Computed values

gamma-InSe (at 600 K) was studied in r²SCAN+rVV10, where its median speed of heat-carrying phonons along the highest-κ direction equals 1.4 km/s and its median phonon lifetime (heat-carrying modes, κ_max direction) equals 18 ps.
Ba3Cu2O4F2 [I4/mmm] (at 300 K) was studied in DFT (r2SCAN), where its median speed of heat-carrying phonons along the highest-κ direction equals 1.9 km/s and its median phonon lifetime (heat-carrying modes, κ_max direction) equals 3.7 ps.
V2SiO5 [Fddd] (at 600 K) was studied in r²SCAN+U, where its median phonon group velocity (heat-carrying modes, minimum-κ direction) equals 2.7 km/s and its median τ_ph (heat carriers, lowest-κ direction) equals 3.1 ps.
PtSnS4 [P2/m] (at 300 K) was studied in r²SCAN+rVV10, where its median speed of heat-carrying phonons along the highest-κ direction equals 2.8 km/s and its median phonon lifetime (heat-carrying modes, κ_max direction) equals 28 ps.
Sr2BiMnS5 [Cmc2_1] (at 300 K) was studied in DFT (r2SCAN), where its median speed of heat-carrying phonons along the highest-κ direction equals 1.5 km/s and its median phonon lifetime (heat-carrying modes, κ_max direction) equals 3.8 ps.
Within r²SCAN+U, Mg7NiSi4O16 [P-1] (at 600 K) is found to have a median phonon group velocity (heat-carrying modes, minimum-κ direction) of 3.1 km/s and a median τ_ph (heat carriers, lowest-κ direction) of 3.9 ps.